Task: estimate the PET-MAD-S 1.6 (machine-learned potential) result for Ga3AlNP3 in No. 160.
Answer: formation energy from the elements -0.42 eV/atom

Task: estimate the optPBE-vdW result for the (0 0 1) face of LaFeAl4 in No. 51 (13.8 Å thick).
Answer: work function Φ 3.23 eV

Q: What does DFT (r2SCAN) give for Zr6Zn2In in No. 71?
A: The Fermi-level DOS projected onto Zr 4d orbitals (per eV per Zr atom) is 1.10, the Fermi-level DOS projected onto Zn 3d orbitals (per eV per Zn atom) is 0.027, the Fermi-level DOS projected onto In 5s orbitals (per eV per In atom) is 0.014 and the Fermi-level DOS projected onto In 5p orbitals (per eV per In atom) is 0.23.

Q: What does DFT (r2SCAN) give for Ca2Pd4Sn3As in No. 115?
A: The electronic DOS at the Fermi energy is 0.46 per eV per atom.

Q: What does HSE06 + SOC give for holes in clinopyroxene NaScGe2O6?
A: The Seebeck coefficient at 300 K and a carrier concentration of 1e+18 cm⁻³ is 671 μV K⁻¹, the Seebeck coefficient at 300 K and a carrier concentration of 1e+19 cm⁻³ is 473 μV K⁻¹, the Seebeck coefficient at 300 K and a carrier concentration of 1e+20 cm⁻³ is 282 μV K⁻¹ and the Seebeck coefficient at 300 K and a carrier concentration of 1e+21 cm⁻³ is 128 μV K⁻¹.

Q: What does DFT (r2SCAN) give for CuAl in No. 12?
A: The phonon energy at which the cumulative resistivity at 77 K reaches 50% of its total is 13 meV.

Q: What does DFT (r2SCAN) give for the (3 3 1) face of Ba2Sn in No. 225?
A: The surface energy σ is 0.43 J m-2.

Task: estimate the DFT (r2SCAN) result for Ba2PdZrO6 in No. 225 (at a temperature of 600 K).
Answer: wavenumber below which vibrational modes carry 50% of the heat current 78 cm-1 and wavenumber below which vibrational modes carry 90% of the heat current 266 cm-1

Q: What does r²SCAN with HSE06 band edges give for v_Y in Y3InO6 in No. 148?
A: The zero-phonon line for electron capture in charge state -2 is 2.91 eV, the dFC (electron capture, initial charge state -2) is 1.16 eV, the mean energy of the phonons coupled to electron capture by a center of charge -2 is 49 meV, the lower-bound estimate of the Huang–Rhys parameter S for electron trapping in charge state -2 is 23.4, the classical barrier for electron capture by multiphonon emission at a center of charge -2 is 0.66 eV and the photoluminescence peak energy for radiative recombination of a conduction-band electron with the defect in charge state -2 is 1.75 eV.

Task: estimate the DFT (r2SCAN) result for Ru2MnAl in No. 225.
Answer: unscreened free-carrier plasma energy ħω_p 2.55 eV, lowest volume plasmon energy Ep 20.09 eV, opaque-surface solar absorptance α_sol 40 %, light transmittance τv of a 10 nm layer 15 % and absorptive part ε2 of the interband dielectric function averaged from 800 to 2500 nm 47

Q: What does HSE12 give for a sheet of PbClI in P3m1 (3 layers)?
A: The calculated smallest direct gap is 3.772 eV.

Task: estimate the rev-vdW-DF2 result for GeSb2PTeI3 in No. 160.
Answer: atomic volume 32.2 Å^3/atom